a hydrogen-like model (on r2SCAN's band mass) predicts that a lithium substitutional on zinc in 2H-ZnSe (remark: a hydrogen-like estimate) has a distance of the deepest charge transition level from the closer band edge of 0.11 eV and an acceptor energy level E$_A$ measured from the top of the valence band of 0.11 eV.
r2SCAN, against HSE06's band edges gives a nitrogen substitutional on oxygen in Al$_5$Bi$_3$O$_{12}$ (space group No. 230) a distance of the deepest charge transition level from the closer band edge of 1.10 eV and a nitrogen acceptor binding energy relative to the top of the valence band of 1.10 eV.
r2SCAN, against HSE06's band edges gives a magnesium interstitial in ordered Hf$_{0.5}$Ti$_{0.5}$O$_2$ (space group No. 2) a distance of the deepest charge transition level from the closer band edge of 1.08 eV.
r2SCAN+rVV10, against HSE06's band edges predicts that a hydrogen interstitial in GaSe$_2$ (space group No. 2) has a distance of the deepest charge transition level from the closer band edge of 0.31 eV, a donor ionization energy of 1.03 eV, an acceptor energy level E$_A$ measured from the top of the valence band of 0.31 eV and an E$_f$(H_i⁺, E$_F$ = E$_{VBM}$) of 0.61 eV.
r2SCAN+rVV10, against HSE06's band edges gives a hydrogen interstitial in Ag$_3$Na$_2$RbP$_2$ (space group No. 166) a distance of the deepest charge transition level from the closer band edge of 0.17 eV, a donor ionization energy of 0.17 eV, an acceptor energy level E$_A$ measured from the top of the valence band of 0.95 eV and an E$_f$(H_i⁺, E$_F$ = E$_{VBM}$) of 0.76 eV.